Simulation summary

Task: estimate the PET-OMat-S (machine-learned potential) result for Ag2ZnHgAs2S6 in P1.
Answer: volume of the conventional unit cell 273.2 Å³, number of formula units Z 1 and volume per atom 22.77 Å³

Q: What does r²SCAN+D3(BJ) give for TiNbIn2 in No. 123?
A: The volume of the conventional unit cell is 75.04 Å³ and the number of formula units Z is 1.

Task: estimate the HISS result for GaSb in No. 136.
Answer: volume of the conventional unit cell (Z = 4) 239.5 Å³ and volume per atom 29.93 Å³

Q: What does DFT (PBE) give for Ba2SrTi3O9 in No. 99?
A: The volume of the conventional unit cell is 194.9 Å³ and the number of atoms in the cell is 15.

Q: What does vdW-DF-cx give for Pb5S4Se in No. 166?
A: The volume of the conventional unit cell (hexagonal axes) is 791.3 Å³ and the number of formula units Z is 3.

Q: What does rVV10 give for Ge2H7NS in Cc?
A: The volume of the conventional unit cell is 571.6 Å³ and the number of atoms in the cell is 44.

Q: What does rVV10 give for SrPbPI in No. 25?
A: The volume of the conventional unit cell (4 atoms) is 177.2 Å³.

Q: What does r²SCAN+rVV10 give for Sr2(O2)F2 in No. 12?
A: The volume of the conventional unit cell is 183.5 Å³ and the number of atoms in the cell is 12.

Task: estimate the DFT (r2SCAN) result for In3WO6 in No. 13.
Answer: volume of the conventional unit cell (Z = 2) 257.6 Å³

Q: What does DFT (r2SCAN) give for Be4Si3GeP2Sb2As4 in No. 1?
A: The volume of the conventional unit cell is 317.9 Å³ and the number of atoms in the cell is 16.

Q: What does DFT (r2SCAN) give for Mn2Ru3Sn in No. 164?
A: The volume of the conventional unit cell is 86.94 Å³ and the number of atoms in the cell is 6.

Q: What does PET-MAD-S 1.6 (machine-learned potential) give for GaBNAs in No. 160?
A: The volume of the conventional unit cell (hexagonal axes, 12 atoms) is 152.3 Å³.

Task: estimate the DFT (r2SCAN) result for Ba6Y2Ti4O17 in No. 194.
Answer: volume of the conventional unit cell 906.5 Å³, number of formula units Z 2 and volume per atom 15.63 Å³

Q: What does DFT (r2SCAN) give for WTi3Si4 in No. 6?
A: The volume of the conventional unit cell is 115.7 Å³ and the number of formula units Z is 1.

Q: What does DFT (PBEsol) give for MgLuIn3Tl3 in No. 115?
A: The volume of the conventional unit cell (8 atoms) is 197.2 Å³ and the volume per atom is 24.65 Å³.

Q: What does DFT (r2SCAN) give for antifluorite K2O in Fm-3m?
A: The volume of the conventional unit cell is 259.6 Å³, the number of formula units Z is 4 and the volume per atom is 21.63 Å³.